Simulation summary

Ca2NiNb2O8 [C2/c] | HSE06 | max. abs. magnetic moment per Ni atom (within atomic spheres) 1.74 μ_B
WO(AsO4) [C2/c] | HSE06 | max. abs. magnetic moment per W atom (within atomic spheres) 0.41 μ_B
Sr3Co2RuO9 [P1] | HSE06 | max. abs. magnetic moment per Co atom (within atomic spheres) 2.92 μ_B | max. abs. magnetic moment per Ru atom (within atomic spheres) 1.04 μ_B | max. abs. magnetic moment per O atom (within atomic spheres) 0.20 μ_B
BaCuOsO5 [C2/c] | HSE06 | max. abs. magnetic moment per Os atom (within atomic spheres) 0.79 μ_B | max. abs. magnetic moment per Cu atom (within atomic spheres) 0.65 μ_B
K3Sr(BO3)2 [P-3m1] | HSE06 | max. abs. magnetic moment per O atom (within atomic spheres) 0.12 μ_B
Cu3Ni4NbO12 [Cm] | HSE06 | max. abs. magnetic moment per Ni atom (within atomic spheres) 1.32 μ_B | max. abs. magnetic moment per Cu atom (within atomic spheres) 0.61 μ_B | max. abs. magnetic moment per O atom (within atomic spheres) 0.10 μ_B
Mg3MnO4 [Pm-3m] | HSE06 | max. abs. magnetic moment per Mn atom (within atomic spheres) 4.17 μ_B
MnTiO3 [Pnma] | HSE06 | max. abs. magnetic moment per Mn atom (within atomic spheres) 4.20 μ_B; vs experimental value: MnTiO3 (R-3): ordered moment 4.6 μB (for Mn, neutron diffraction)
RbPdF4 [C2/c] | HSE06 | max. abs. magnetic moment per Pd atom (within atomic spheres) 0.59 μ_B
AgNi2S4 [Fd-3m] | HSE06 | max. abs. magnetic moment per Ni atom (within atomic spheres) 0.94 μ_B | max. abs. magnetic moment per S atom (within atomic spheres) 0.14 μ_B | max. abs. magnetic moment per Ag atom (within atomic spheres) 0.10 μ_B
RaLaCuO2(BO3) [P4bm] | HSE06 | max. abs. magnetic moment per Cu atom (within atomic spheres) 0.68 μ_B
Pa2BrCl8 [C2/m] | HSE06 | max. abs. magnetic moment per Pa atom (within atomic spheres) 0.42 μ_B
CsRb3Zn2F9 [P-3m1] | HSE06 | max. abs. magnetic moment per Zn atom (within atomic spheres) 0.13 μ_B
Hg4NiF10 [C2/m] | HSE06 | max. abs. magnetic moment per Ni atom (within atomic spheres) 1.76 μ_B
KHgF4 [I4/mcm] | HSE06 | max. abs. magnetic moment per Hg atom (within atomic spheres) 0.35 μ_B | max. abs. magnetic moment per F atom (within atomic spheres) 0.17 μ_B
K4Cu3MgF12 [Cmmm] | HSE06 | max. abs. magnetic moment per Cu atom (within atomic spheres) 0.86 μ_B
LaVF5 [C2/c] | HSE06 | max. abs. magnetic moment per V atom (within atomic spheres) 2.25 μ_B
MnScO3 [P6_3cm] | HSE06 | max. abs. magnetic moment per Mn atom (within atomic spheres) 3.24 μ_B; vs experimental value: ordered moment 4 μB (hexagonal, for Mn, 4.2 K, approximate)
Mg9V10O24 [P-1] | HSE06 | max. abs. magnetic moment per V atom (within atomic spheres) 1.56 μ_B
Fe7Sb10O18Cl8 [P-1] | HSE06 | max. abs. magnetic moment per Fe atom (within atomic spheres) 3.44 μ_B
CuCo11O16 [P2/m] | HSE06 | max. abs. magnetic moment per Co atom (within atomic spheres) 2.49 μ_B | max. abs. magnetic moment per Cu atom (within atomic spheres) 1.06 μ_B | max. abs. magnetic moment per O atom (within atomic spheres) 0.18 μ_B
HgCoPu2O8 [Cmmm] | HSE06 | max. abs. magnetic moment per Co atom (within atomic spheres) 2.55 μ_B | max. abs. magnetic moment per Pu atom (within atomic spheres) 1.94 μ_B | max. abs. magnetic moment per O atom (within atomic spheres) 0.13 μ_B